Computed values

We ran DFT-HSE06 on Fe3CoCs3O8 (space group P1, #1) and found that its density is 4.26 g/cm³.

We ran OFR2 on Zr2CuAs4 (space group P-4m2) (+1.5% biaxial strain in the (001) plane) and found that its density of states within about 0.2 eV of the Fermi level is 0.236 states/eV per atom.

When Ti6ON5 (space group C2/m, #12) is calculated with DFT-r2SCAN, the elastic constant (C44) is 199 GPa, the elastic constant (C55) is 194 GPa, the elastic constant (C66) is 170 GPa, the elastic constant (C15) is -25.7 GPa, the elastic constant (C25) is 30.6 GPa and the elastic constant (C35) is 3.1 GPa.

We ran r2SCAN+rVV10 on YbCsBr3 (space group Pm-3m, #221) and found that its energy above hull is 0.0 meV/atom, its cohesive energy is 3.67 eV/atom, its density is 5.02 g/cm³ and its formation energy with spin-orbit coupling is -2.151 eV/atom.

We ran HSE06 + spin-orbit coupling on CdCu2GeTe3Se (space group Cm, #8) and found that its undoped Seebeck coefficient (300 K) is -230 μV/K, its undoped Seebeck coefficient (600 K) is -166 μV/K and its undoped Seebeck coefficient (900 K) is -122 μV/K.

We ran DFT-HSE06 on IrBaKH6 (space group F-43m, #216) and found that its calculated least direct gap is 4.48 eV, its calculated band gap with spin-orbit coupling is 3.99 eV and its calculated least direct gap with spin-orbit coupling is 4.13 eV.

When a hole trapped by its own lattice distortion in Y6TeO12 (space group R-3, #148) is calculated with DFT-r2SCAN, the trapping energy is 0.74 eV, the level above valence band is 1.99 eV and the distortion energy is 1.25 eV.

When HfSnCl6 (space group P-31c) is calculated with DFT-HSE06, the calculated band gap is 4.17 eV.

We ran DFT-r2SCAN on In3Ir2Zr3 (space group P-62m, #189) and found that its elastic constant (C11) is 221 GPa, its elastic constant (C12) is 105 GPa, its elastic constant (C13) is 102 GPa, its elastic constant (C33) is 175 GPa and its elastic constant (C44) is 79.4 GPa.

When GaPSe3S (space group P1, #1) (at 300 K) is calculated with r2SCAN+rVV10, the median free path (heat carriers) is 52 nm, the median speed (heat carriers) is 2.1 km/s and the median lifetime (heat carriers) is 24 ps.

We ran r2SCAN+rVV10 on Sr2SeI2 (space group R-3m, #166) and found that its volume is 38.5 Å³ per atom.

When Zr-Bi-Ti-O glass (cation ratio Zr:Bi:Ti = 50:28:22) is calculated with r2SCAN+rVV10 (remark: a learned potential made the glass), the harmonic heat capacity (100 K) is 0.162 J/(g K), the harmonic heat capacity (150 K) is 0.242 J/(g K), the harmonic heat capacity (200 K) is 0.304 J/(g K), the harmonic heat capacity (250 K) is 0.350 J/(g K), the harmonic heat capacity (300 K) is 0.382 J/(g K) and the harmonic heat capacity (400 K) is 0.422 J/(g K).

When Cd3SeS2 (space group P-3m1, #164) is calculated with r2SCAN+rVV10, the shear modulus is 39 GPa and the Young's modulus is 100 GPa.

When CrPtNiO6 (space group P-31c, #163) is calculated with r2SCAN+U, the nearest neighbours (Cr–O) is 1.89 Å, the nearest neighbours (Pt–O) is 1.97 Å and the nearest neighbours (Ni–O) is 2.04 Å.

When GaMgCa4 (space group C2/c, #15) is calculated with DFT-r2SCAN, the colour CIELAB (L*) is 85, the colour CIELAB (a*) is -2, the colour CIELAB (b*) is 10 and the colour CIELAB (C*) is 10.

We ran DFT-r2SCAN on Rb2SbB3O8 (space group P21/c) and found that its elastic constant (C44) is 24.0 GPa, its elastic constant (C55) is 35.7 GPa, its elastic constant (C66) is 36.5 GPa, its elastic constant (C15) is 29.2 GPa, its elastic constant (C25) is 14.1 GPa and its elastic constant (C35) is 11.6 GPa.

When Bi2AuSb2 (space group C2/m, #12) is calculated with r2SCAN+rVV10, the interband ε2 (0.5 eV) is 150, the interband ε2 (0.75 eV) is 127, the interband ε2 (1 eV) is 71, the interband ε2 (1.25 eV) is 44, the interband ε2 (1.5 eV) is 26 and the interband ε2 (2 eV) is 11.

We ran DFT-r2SCAN on VTi3C3 (space group Cmcm, #63) and found that its states at the Fermi level per eV per atom of its element (Ti 3d) is 0.32, its states at the Fermi level per eV per atom of its element (V 3d) is 0.63 and its states at the Fermi level per eV per atom of its element (C 2p) is 0.085.

We ran DFT-r2SCAN on a (001)-oriented surface of BeCdS2 (space group I-42d, #122) (terminated by Cd (out of CdBe), with 2 S beneath, from the bulk band edges) and found that its surface electron affinity is 2.68 eV.

We ran PBEsol+D3(BJ) on Be2Si2Bi3Sb (space group C2, #5) and found that its volume is 25.1 Å³ per atom.

When a Sb-on-Sn substitution paired with a Ta-on-Sn substitution in rutile tin dioxide (space group P42/mnm, #136) is calculated with PBE0, the binding energy (positive if they attract) (Sb_Sn(+1) + Ta_Sn(+1) → Sb_Sn–Ta_Sn(+2)) is -0.32 eV.

When ordered HfZrGe0.5Si0.5 (space group C2, #5) is calculated with SG4, the density of states within about 0.4 eV of the Fermi level is 0.531 states/eV per atom and the energy of mixing from Hf4GeSi and Zr4GeSi in the I422 structure is 1.809 meV/atom.

We ran DFT-r2SCAN on ZnCu4Pt3 (space group Immm, #71) and found that its energy of formation is -0.26 eV per atom.

When PdMg2Si2 (space group P4/mbm, #127) is calculated with DFT-r2SCAN, the nearest neighbours (Si–Si) is 2.39 Å, the nearest neighbours (Pd–Si) is 2.45 Å and the nearest neighbours (Mg–Si) is 2.71 Å.

We ran DFT-r2SCAN on ZnHf (space group Cmcm, #63) and found that its absorption of a small sphere in water (400 to 700 nm) is 21 μm²/μm³ and its absorption of a small sphere in water (700 to 1350 nm) is 7.2 μm²/μm³.

We ran DFT-r2SCAN on AuNi2Ge4 (space group R-3m, #166) and found that its reflectance (450 nm) is 61 %, its reflectance (550 nm) is 58 %, its reflectance (633 nm) is 61 % and its reflectance (650 nm) is 61 %.

We ran DFT-r2SCAN on AlZnCu2 (space group Pmm2, #25) and found that its quadrupole coupling size (Al) is 0.751 MHz and its highest NQR line (Al) is 0.214 MHz.

When rh-indium(III) oxide is calculated with DFT-r2SCAN, the band gap's slope at 300 K (by vibrations at a fixed lattice) is -0.50 meV/K, the band gap's zero point shift (by vibrations at a fixed lattice) is -319 meV and the band gap's shift at 300 K (by vibrations at a fixed lattice) is -402 meV.

We ran DFT-r2SCAN on NiZrSi (space group Pnma, #62) and found that its electrons per atom (filled shells, Zr 4d) is 3.2, its band centre from the Fermi level (filled shells, Zr 4d) is -2.51 eV, its electrons per atom (filled shells, Ni 3d) is 8.8, its band centre from the Fermi level (filled shells, Ni 3d) is -2.44 eV, its electrons per atom (filled shells, Si 3p) is 3.2 and its band centre from the Fermi level (filled shells, Si 3p) is -3.45 eV.

When a missing H atom in C19H20O (space group Cmc21, #36) (site 8b at 0.09 0.03 0.13) is calculated with DD-RSH-CAM, the transition level above valence band (+1/0) is 1.72 eV, the transition level below conduction band (+1/0) is 4.25 eV, the transition level above valence band (0/-1) is 4.53 eV and the transition level below conduction band (0/-1) is 1.44 eV.

We ran PBE+U on elpasolite cesium sodium iron chloride and found that its energy of formation is -1.74 eV per atom.

We ran r2SCAN+rVV10 on CsZnBrCl2 (space group Pnma) and found that its volume is 31.3 Å³ per atom.